MACE-MPA-0 (machine-learned potential) predicts that LaYPdGa (Amm2) (remark: doubtful: it relaxed to a cell whose proportions differ from the given one's by over 8%) has a volume of the unit cell (Z = 2) of 200.7 Å³.

PET-OMAD-S (machine-learned potential) gives Ca$_{4}$GeTe$_{5}$ (I4) a volume of the unit cell (Z = 2) of 607.4 Å³.

WC predicts that Pt$_{3}$CoB$_{4}$ (Pm) has a cell volume (Z = 1) of 84.69 Å³ and a volume per atom of 10.59 Å³.

PET-OMat-S (machine-learned potential) predicts that In3GaAsP3 (R3m) has a unit cell volume (hexagonal axes) of 619.3 Å³, a number of formula units Z of 3 and a volume per atom of 25.80 Å³.

r²SCAN gives HfIrSb (P4/nmm) a unit-cell volume (Z = 2) of 132.4 Å³ and a volume per atom of 22.07 Å³.

SevenNet-0 (machine-learned potential) predicts that Ti$_{4}$VCrC$_{4}$ (C2/m) has a volume of the unit cell (20 atoms) of 226.6 Å³.

HSE predicts that Ag$_{3}$TlTiS$_{4}$ (P$\bar{4}$3m) has a unit cell volume (9 atoms) of 237.8 Å³.

r²SCAN predicts that InLaAu2Zn2 (C2/m) has a cell volume V of 252.0 Å³ and a number of atoms in the cell of 12.

GGA-PBE predicts that PtNi$_{3}$Ge$_{2}$Si$_{2}$ (Pm) has a unit-cell volume (8 atoms) of 110.3 Å³.

r²SCAN gives Mn$_{2}$Co$_{4}$GaGe (P4/mmm) a unit cell volume (Z = 1) of 91.52 Å³.

HSE predicts that Na$_{4}$ZnTeO$_{6}$ (C2) has a conventional cell volume (Z = 2) of 277.4 Å³.

LDA gives Ga$_{2}$TeS (Fmmm) a unit cell volume (32 atoms) of 746.7 Å³.

r²SCAN predicts that FeGe (Pnma) has a volume of the unit cell of 110.5 Å³ and a number of atoms in the cell of 8.

r²SCAN gives Ca3BiClBr2 (P4/mmm) a unit cell volume (Z = 1) of 227.6 Å³.

GFN1-xTB (tight binding) gives InAl$_{5}$As$_{6}$ (Pmm2) a volume of the conventional unit cell (Z = 1) of 267.3 Å³.

SevenNet-l3i5+D3(BJ) (machine-learned potential) gives InAl5PAs5 (Pmm2) a volume of the unit cell of 279.4 Å³ and a number of formula units Z of 1.

r2SCAN+rVV10 predicts that Ag$_{3}$IrTa$_{2}$S$_{6}$ (R$\bar{3}$m) has a cell volume V (hexagonal axes) of 681.8 Å³ and a number of formula units Z of 3.

r2SCAN+U+rVV10 predicts that Li2MnAuF8 (P-1) has a volume of the unit cell (Z = 1) of 138.5 Å³.

r²SCAN gives Ba₂TiMoO₆ (P4/mmm, No. 123) a volume of the conventional unit cell (Z = 1) of 130.6 Å³ and a volume per atom of 13.06 Å³.

SevenNet-l3i5 (machine-learned potential) predicts that Sc$_{3}$Ga$_{2}$AlN$_{6}$ (Cm) has a volume of the unit cell (Z = 2) of 300.7 Å³.

r²SCAN predicts that Be$_{2}$GeO$_{4}$ (P$\bar{1}$) has a unit cell volume (Z = 6) of 397.3 Å³.

HSE06+D3(BJ) predicts that IBr (P2$_{1}$/c) (remark: doubtful: it relaxed to a cell whose proportions differ from the given one's by over 8%) has a unit cell volume (Z = 8) of 580.4 Å³.

optPBE-vdW gives Ba$_{2}$MgCd$_{4}$Al$_{3}$ (P$\bar{4}$m2) a conventional cell volume of 272.5 Å³ and a number of formula units Z of 1.

PET-OMat-S (machine-learned potential) gives Nb$_{4}$Ge$_{3}$ (I4/mmm) a cell volume of 241.7 Å³ and a number of formula units Z of 2.

r2SCAN+D3(BJ) predicts that SeO$_{2}$Cl$_{2}$ (Fdd2) has a unit cell volume (Z = 8) of 896.4 Å³.

r²SCAN predicts that Nd$_{4}$O$_{4}$Se$_{3}$ (Amm2) has a cell volume V of 442.0 Å³ and a number of atoms in the cell of 22.

GGA-PBEsol gives cubic SrVO3 (Pm-3m) a volume of the conventional unit cell of 55.92 Å³, a number of atoms in the cell of 5 and a volume per atom of 11.18 Å³.

r²SCAN gives InGa3Al2Sb6 (P3m1) a conventional cell volume (12 atoms) of 361.4 Å³.

r²SCAN gives Sr$_{2}$Y$_{2}$HfCO$_{2}$N$_{2}$ (I4/mmm) a unit cell volume (20 atoms) of 302.8 Å³.

GGA-PBEsol gives LiNaClBr (R3m) a volume of the conventional unit cell (hexagonal axes) of 250.6 Å³ and a number of formula units Z of 3.

GGA-PBE gives LaYRh$_{6}$Ga$_{4}$ (P6/mmm) a volume of the conventional unit cell of 211.1 Å³ and a number of atoms in the cell of 12.

GGA-PBE gives PbSe (P6$_{3}$/m) a volume of the conventional unit cell of 440.8 Å³, a number of atoms in the cell of 12 and a volume per atom of 36.73 Å³.